Computed values

WC run on bismuth scandium aluminum oxide Bi2ScAlO6 [R3] finished: unit cell volume (hexagonal axes, Z = 3) = 367.9 Å³
PET-OMat-S (machine-learned potential) run on titanium niobium boride TiNb3B4 [Pmm2] finished: unit cell volume = 90.72 Å³, number of atoms in the cell = 8
DFT-PBEsol run on half-Heusler LuNiSb [F-43m] finished: unit cell volume (Z = 4) = 235.4 Å³, volume per atom = 19.62 Å³
DFT-PBEsol run on Mg2Cd2TeSe3 [Cm] finished: unit cell volume = 916.6 Å³, number of formula units Z = 4
DFT (r2SCAN) run on Hf3Ti2O10 [R-3m] finished: unit cell volume (hexagonal axes) = 453.9 Å³, number of atoms in the cell = 45
DFT-PBE run on Mg4SiGe3 [Amm2] finished: unit cell volume = 311.1 Å³, number of formula units Z = 2, volume per atom = 19.44 Å³
r2SCAN+D3(BJ) run on ZnAl2GeO6 [P-3m1] finished: unit cell volume (10 atoms) = 104.5 Å³, volume per atom = 10.45 Å³
rev-vdW-DF2 run on Ti2Pt2SeS3Te4 [P1] (remark: doubtful: it relaxed to a cell whose proportions differ from the given one's by over 8%) finished: unit cell volume = 271.3 Å³, number of formula units Z = 1, volume per atom = 22.61 Å³
DFT (r2SCAN) run on NaGe2N3 [Cmc21] finished: unit cell volume (Z = 4) = 293.8 Å³
MACE-MPA-0 (machine-learned potential) run on B4AsN3 [P-43m] finished: unit cell volume = 63.24 Å³, number of formula units Z = 1
DFT (r2SCAN) run on thulium ruthenium phosphide TmRuP [Pnma] finished: unit cell volume = 196.6 Å³, number of atoms in the cell = 12, volume per atom = 16.38 Å³
DFT (r2SCAN) run on ordered Ta0.5Nb0.5W [Pmmm] finished: unit cell volume = 67.26 Å³, number of atoms in the cell = 4, volume per atom = 16.82 Å³